First-principles data

According to r2SCAN + SOC, n-type conduction in Tl2TiF6 [P-3m1, trigonal] (remark: The electrons are so heavy that they may hop rather than move in bands, which the calculation assumes) has a highest power factor over relaxation time (300 K) of 10 ×10¹⁰ W/(m K² s), a highest power factor over relaxation time (600 K) of 7.4 ×10¹⁰ W/(m K² s) and a highest power factor over relaxation time (900 K) of 5.3 ×10¹⁰ W/(m K² s).
According to r²SCAN, HfPdAl2 [P4/mmm] (on the lattice of HfPdGa2) has a lowest optical phonon at the zone centre (negative if imaginary) of 113.3 cm⁻¹, a resistivity from phonons at 300 K (in the basal plane) of 11.86 μΩ cm, a resistivity from phonons at 300 K (along c) of 13.68 μΩ cm, an electron-phonon coupling constant λ of 0.312 and an electrons' mean free path at 300 K of 10.39 nm.
At the r2SCAN+U level, RbBe2CrF8 [R-3] shows a Curie temperature of 0.74 K, a mean field temperature of 1.5 K, a Curie Weiss temperature of 1.5 K and a magnon bandwidth of 0.39 meV.
According to r2SCAN+rVV10, CaPbGeO4 [Pnma, orthorhombic] has a volume of 15.8 Å³/atom.
At the r2SCAN, for the best-conducting or the mean polarisation level, FeCo5Al4 [R-3m, rhombohedral] (remark: above a zero of ε1 at 0.57 eV that is too damped to count) shows an energy of the lowest plasmon for the best-conducting or the mean polarisation of 18.97 eV.
According to r²SCAN, BaHo2PdO5 [P4/mbm, tetragonal] has a formation energy of -3.00 eV/atom.
According to GGA-PBEsol, Ca2Au2SeTeF2 [P4mm, tetragonal] has a formation energy of -1.82 eV/atom.
According to r2SCAN+rVV10, SnSbSe [R-3m, rhombohedral] has a bulk modulus of 30 GPa.
At the r2SCAN+rVV10 level, Cs2NdGdS4 [P-3m1, trigonal] (remark: 4f levels left out) shows an energy above hull of 2 meV/atom, a density of 4.81 g/cm³ and a net moment without the 4f moments of Nd of 0.00 μB per formula unit.
According to r²SCAN, CaNi2Zn4 [I4/mmm, tetragonal] has an interband ε2 (3 eV) of 14 and an interband ε2 (5 eV) of 6.5.
According to r2SCAN+rVV10 with HSE06 band edges, an antimony substitutional on tellurium (Sb(Te)) in Na14Mg2Te9 [P-3, trigonal] (on the 6g position, fractional coordinates 0.05, 0.69, 0.66) has a zero phonon line (hole capture at charge -1) of 1.54 eV, a relaxation energy (hole capture at charge -1) of 0.45 eV, a mean phonon energy (hole capture at charge -1) of 24 meV, a lower bound on the Huang Rhys factor (hole capture at charge -1) of 18.7, a classical barrier to nonradiative capture (hole capture at charge -1) of 0.66 eV and an emission peak if radiative (hole capture at charge -1) of 1.09 eV.
According to r2SCAN+rVV10, a neutral cobalt interstitial (Co(i)) in CaCoOS [Cmc21, orthorhombic] (32-atom supercell) has a net spin moment of the cell of 3 μB and a largest spin moment on one atom of 2.267 μB.